DFT results

rubidium potassium tantalum oxide Rb<sub>2</sub>KTa<sub>3</sub>O<sub>9</sub> [P3m1, no. 156] by MACE-MPA-0 (machine-learned potential) → volume of the unit cell 202.8 Å³, number of formula units Z 1
neodymium nickel oxide Nd<sub>2</sub>NiO<sub>4</sub> [Immm, no. 71] by r2SCAN+U → unit cell volume 193.2 Å³, number of atoms in the cell 14, volume per atom 13.80 Å³
CdYSn<sub>2</sub> intermetallic [P4/mmm, no. 123] by SCAN → unit cell volume 97.64 Å³, number of atoms in the cell 4
CaPtSi [I41md] by r2SCAN meta-GGA → volume of the conventional unit cell (12 atoms) 249.1 Å³
TlI-type silver monochloride [Cmcm, no. 63] by r2SCAN meta-GGA → cell volume 163.2 Å³, number of formula units Z 4
potassium zinc phosphide KZnP [P6<sub>3</sub>/mmc, no. 194] by r2SCAN meta-GGA → unit cell volume (6 atoms) 144.9 Å³
BaTa2As2O11 [R-3m] by HSE06 hybrid DFT → cell volume V (hexagonal axes) 750.6 Å³, number of atoms in the cell 48
KCuSe [P63/mmc] by r2SCAN meta-GGA → unit cell volume (Z = 2) 144.1 Å³
lithium iron bromide LiFeBr<sub>4</sub> [I-4, no. 82] by r2SCAN+rVV10 (remark: doubtful: it relaxed to a cell whose proportions differ from the given one's by over 8%) → unit cell volume (12 atoms) 352.7 Å³
indium tungsten oxide In<sub>6</sub>WO<sub>12</sub> [R-3, no. 148] by SCAN → conventional cell volume (hexagonal axes) 701.8 Å³, number of formula units Z 3
K2Li2SeS [Imma] by vdW-DF-cx → volume of the conventional unit cell 552.9 Å³, number of formula units Z 4
GaAlP2 [R3m] by r2SCAN meta-GGA → unit-cell volume (hexagonal axes) 244.4 Å³, number of formula units Z 3